According to DFT (r2SCAN), Ca2 Pt2 Y3 (C2/m) has a mean Bader charge on calcium atoms of 1.24 e, a mean Bader charge on yttrium atoms of 0.96 e and a mean Bader charge on platinum atoms of -2.68 e.
At the DFT (r2SCAN) level, C1 Ge1 Hf1 Nb1 (P-3m1) shows a reflectivity at 450 nm of 49 %, a reflectivity at 550 nm of 50 %, a reflectivity at 633 nm of 49 % and a reflectivity at 650 nm of 49 %.
At the DFT (r2SCAN) level, Sr2PtIrN2 (Pmmm) shows a reflectivity at 450 nm of 33 %, a reflectivity at 550 nm of 36 %, a reflectivity at 633 nm of 51 % and a reflectivity at 650 nm of 52 %.
At the DFT (r2SCAN) level, the (211) surface of Cu4 S8 Si5 (I-4m2) (remark: may be polar) shows a surface energy per unit area of 0.6 J/m2.
At the r2SCAN shifted to the HSE06 gap + spin-orbit coupling level, Cl1 I1 K2 (R-3m) shows an E_onset (direct absorption, α = 1/μm) of 4.88 eV, a computed absorption onset energy minus bandgap of 0.30 eV, an E_onset (direct absorption, α = 10/μm) of 6.08 eV, a direct absorption coefficient at 589 nm of 0.00 per μm and an ideal solar cell efficiency for a 0.5 μm thick absorber with direct absorption only of 0.0 %.
According to r2SCAN with HSE06 band edges, the Ho_Zn defect in As1 P3 Si2 Zn2 (C2) has an unpaired electron count excluding 4f shells at charge +1 of 0.00 and an unpaired electron count excluding 4f shells at charge 0 of 1.
At the DFT (r2SCAN) level, Ga13 Nb5 (Cmmm) shows an unscreened Drude plasma energy of 2.84 eV, a smallest eigenvalue of the unscreened plasma frequency tensor of 2.06 eV, a lowest volume plasmon energy Ep of 16.22 eV, a solar absorptivity of the opaque material of 51 %, a daylight transmittance of a 10 nm film of 21 % and a width of the photon-energy range with hyperbolic dispersion of 0.00 eV.
At the r2SCAN+rVV10 level, W2MoTe2Se2S2 (P3m1) shows an average QTAIM atomic volume of W of 14.7 Å³, an average QTAIM atomic volume of Mo of 13.9 Å³, an average QTAIM atomic volume of Te of 28.8 Å³, an average QTAIM atomic volume of Se of 24.3 Å³ and an average QTAIM atomic volume of S of 23.8 Å³.
At the DFT (r2SCAN) level, Cr4 Cu1 Ga1 Se8 (F-43m) shows a phonon free energy Fph(50 K) of 33 meV atom⁻¹, a phonon free energy Fph(100 K) of 30 meV atom⁻¹, a phonon free energy Fph(200 K) of 12 meV atom⁻¹, a phonon free energy Fph(298 K) of -16 meV atom⁻¹, a phonon free energy Fph(600 K) of -144 meV atom⁻¹ and a phonon free energy Fph(1000 K) of -374 meV atom⁻¹.
According to r2SCAN+U, Co1 In1 La2 O6 (P2_1/c) has an E(VB) − E(VB−1) of 0.00 eV.
At the r2SCAN+rVV10 with HSE06 band edges level, Pbcn Mo2C(010) on P-3m1 MgO2H2(0001) (remark: this method failed a lab check: a barrier's change between two metals on one substrate) shows a ΦBn of 1.79 eV and a ΦBp of 4.75 eV.
At the HSE06 + spin-orbit coupling level, mobile electrons in dolomite-type CaSn(BO3)2 shows a (PF/τ)_max (300 K) of 3.7 ×10¹⁰ W/(m K² s), a (PF/τ)_max (600 K) of 11 ×10¹⁰ W/(m K² s) and a (PF/τ)_max (900 K) of 20 ×10¹⁰ W/(m K² s).
At the hybrid DFT (HSE06) level, Hf1 Li1 Pu1 S4 (Imma) shows a computed VBM–CBM gap of 1.4 eV.
At the r2SCAN+rVV10 level, Ga4 In1 Sb5 (R3m) shows an average In vibrational frequency ωav of 124 cm-1, an average Ga vibrational frequency ωav of 161 cm-1 and an average Sb vibrational frequency ωav of 127 cm-1.
According to DFT (r2SCAN), YNi2 (P6/mmm) has a real part of the dielectric function at 633 nm of 2.7 and an ε″(633 nm) of 28.
According to DFT (r2SCAN), Ba2 Ca6 Sr5 (Pbam) has a Ba 5p PDOS per atom integrated over occupied states of 6.0 and a normalized first moment of the occupied Ba 5p projected density of states about EF of -14.71 eV.
At the r2SCAN+U level, O4 Ta1 Ti1 (I4_1md) (at 600 K) shows a lattice thermal conductivity along the a axis of 4.9 W/m-K, a lattice contribution to the b-axis thermal conductivity of 4.9 W/m-K and a phonon thermal conductivity parallel to c of 4.4 W/m-K.
At the DFT (r2SCAN) level, CsB3H8 (Cmcm) shows a powder d_eff of 0.00 pm/V and a largest nonlinear optical coefficient d with fundamental and second harmonic polarised in the same direction of 0.00 pm/V.
At the AM05 level, SrHfPb2O6 (F-43m) (remark: doubtful) shows a directionally averaged hole effective mass (harmonic mean) of 1.486 m_e.
According to hybrid DFT (HSE06), the V_Te defect in Cd3 Mg1 Te4 (Amm2) (site 2b at 0.5 0 0.62) (remark: further charges may be stable) has a trap level Et − Ev (2+/0) of 1.11 eV and a trap depth Ec − Et (2+/0) of 0.80 eV.
According to DFT (r2SCAN), α-Ga4GeO8 (C2/m) (at 300 K) has a median heat-carrier speed in the least thermally conductive direction of 2.7 km/s and a median τ of heat-carrying phonons along the direction of lowest κ of 19 ps.
According to DFT (r2SCAN), the (10-13) surface of Mg1 Sb4 Te7 (P-3m1) has a surface energy per unit area of 0.3 J/m2.
At the r2SCAN+rVV10 level, CH7N3O4S (P2_1/c) shows an average QTAIM atomic volume of C of 4.0 Å³, an average QTAIM atomic volume of H of 2.6 Å³, an average QTAIM atomic volume of O of 16.4 Å³, an average QTAIM atomic volume of N of 15.9 Å³ and an average QTAIM atomic volume of S of 3.6 Å³.
According to DFT (r2SCAN), Cd2 K2 O7 Si2 (P-31m) has a convex hull distance ΔE_hull of 0.0 meV atom⁻¹, a crystal binding energy relative to isolated atoms of 4.84 eV/atom and a crystal density of 4.62 g cm⁻³.
At the DFT (r2SCAN) level, Cd2 F5 Rb1 (Immm) shows a heat of formation of -2.6 eV/atom.
According to HSE06 + spin-orbit coupling, mobile holes (h⁺) in Cu1 Ga1 O8 S2 (C2/m) (remark: The holes are so heavy that they may hop rather than move in bands, which the calculation assumes) has a thermopower at 300 K for a doping level of 1e+18 cm⁻³ of 799 μV K⁻¹, a thermopower at 300 K for a doping level of 1e+19 cm⁻³ of 601 μV K⁻¹, a thermopower at 300 K for a doping level of 1e+20 cm⁻³ of 402 μV K⁻¹ and a thermopower at 300 K for a doping level of 1e+21 cm⁻³ of 202 μV K⁻¹.
At the r2SCAN+rVV10 level, Ba3Bi2S7 (C2/m) shows a second-order elastic constant C46 of -2.2 GPa.
According to DFT (r2SCAN), LaBePuN3 (P-1) has a conduction-band density-of-states effective mass of 1.2 m_e, an effective density of states for electrons at T = 300 K of 3.2e+19 cm^-3, an energy difference from the first conduction band to the next with the same spin of 0.05 eV, a separation between Ec↑ and Ec↓ of 0.27 eV, a hole effective mass of 9.7 m_e and a hole density-of-states effective mass of 8.7 m_e.
At the LAK level, Co2 Na7 O6 (C2/c) shows a heat of formation of -1.5 eV/atom.
According to DFT (r2SCAN), La6RuGe2 (P-62m) has an unscreened Drude plasma energy of 1.99 eV, a lowest volume plasmon energy Ep of 11.32 eV, a solar absorptivity of the opaque material of 43 %, a daylight transmittance of a 10 nm film of 21 %, a width of the photon-energy range with hyperbolic dispersion of 0.00 eV and a ⟨ε2^inter⟩ (800–2500 nm) of 41.
At the DFT (r2SCAN) level, NaTiO(AsO4) (P21/c) shows an optical dielectric constant of 3.85, an ε_ionic of 12.3, a RI of 1.96, a refractive index anisotropy (Δn) of 0.193, an optical reflectivity at photon energies below Eg of 0.106 and an optical polarizability of 11.2 Å³ per formula unit.
At the r2SCAN+rVV10 level, As1 Br1 Cd3 I2 (Pm) (at 300 K) shows a wavenumber below which modes carry 50% of the heat in a polycrystal with 100 nm grains of 23 cm-1 and a wavenumber below which modes carry 90% of the heat in a polycrystal with 100 nm grains of 103 cm-1.